{"compound": "Si0.28125Ge0.71875/Si0.59375Ge0.40625 heterostructure, strained to Si (110)", "method": "HSE06+SOC", "CBO (Si0.59375Ge0.40625 − Si0.28125Ge0.71875) [eV]": -0.026, "VBO (Si0.28125Ge0.71875 − Si0.59375Ge0.40625) [eV]": 0.330, "calculated energy gap of Si0.28125Ge0.71875 [eV]": 0.469, "calculated energy gap of Si0.59375Ge0.40625 [eV]": 0.772}
{"compound": "LaSc0.5In0.5O3/BaZr0.5Hf0.5O3 heterostructure, strained to LaSc0.5In0.5O3 (001)", "method": "a dielectric-dependent hybrid+SOC", "remark": "this method failed a lab check: barrier for electrons", "CBO (BaZr0.5Hf0.5O3 − LaSc0.5In0.5O3) [eV]": -1.374}
{"compound": "LaScO3/PbSn0.5Ti0.5O3 heterostructure, strained to PbSn0.5Ti0.5O3 (001)", "method": "a dielectric-dependent hybrid+SOC", "remark": "this method failed a lab check: barrier for electrons", "CBO (PbSn0.5Ti0.5O3 − LaScO3) [eV]": -2.135}
{"compound": "GaP0.125Sb0.875/In0.4375Al0.5625Sb heterostructure, strained to In0.1875Al0.8125Sb (001)", "method": "HSE06+SOC", "CBO (In0.4375Al0.5625Sb − GaP0.125Sb0.875) [eV]": 0.675, "VBO (GaP0.125Sb0.875 − In0.4375Al0.5625Sb) [eV]": 0.284, "calculated energy gap of GaP0.125Sb0.875 [eV]": 0.202, "calculated energy gap of In0.4375Al0.5625Sb [eV]": 1.161}